We ran r2SCAN meta-GGA on Nb3V3Ir2 [No. 155] and found that its calculated band gap with SOC is 0.00 eV.
We ran r2SCAN meta-GGA on ordered Hf0.5Zr0.5Sb0.5As0.5 [No. 186] and found that its calculated band gap with SOC is 0.00 eV.
We ran HSE06 hybrid DFT on ordered LaSbTe0.5S0.5 [No. 99] and found that its calculated band gap with SOC is 0.00 eV.
We ran r2SCAN+rVV10 on Ba8RhPt2 [No. 12] and found that its calculated band gap with SOC is 0.00 eV.
We ran r2SCAN meta-GGA on V4W [R-3m] and found that its calculated band gap with SOC is 0.00 eV.
We ran r2SCAN+rVV10 on Rb4Ce3PuS8 [R-3m] and found that its calculated band gap with SOC is 0.46 eV.
When VCoPt2 [P4/mmm] is calculated with r2SCAN meta-GGA, the calculated band gap with SOC is 0.00 eV.
We ran r2SCAN+rVV10 on Fr2NaYbI6 [No. 225] and found that its calculated band gap with SOC is 0.00 eV.
We ran r2SCAN+rVV10 on CsOsP [No. 129] and found that its calculated band gap with SOC is 0.00 eV.
We ran r2SCAN meta-GGA on Co2Pt4CuAu [No. 99] and found that its calculated band gap with SOC is 0.00 eV.
When Sr5Al5Bi [No. 187] is calculated with r2SCAN meta-GGA, the calculated band gap with SOC is 0.00 eV.
When Y4SnN3 [P63/mmc] is calculated with HSE06 hybrid DFT, the calculated band gap with SOC is 0.00 eV.
We ran HSE06 hybrid DFT on Y8SiTe4S3 [R-3m] and found that its calculated band gap with SOC is 0.00 eV.
When Th5AsS4 [No. 71] is calculated with r2SCAN meta-GGA, the calculated band gap with SOC is 0.00 eV.
We ran r2SCAN meta-GGA on Mg3HfZn4 [No. 139] and found that its calculated band gap with SOC is 0.00 eV.
We ran HSE06 hybrid DFT on (H3O)6Sn2SbCl18·24H2O [No. 2] and found that its calculated band gap with SOC is 1.01 eV.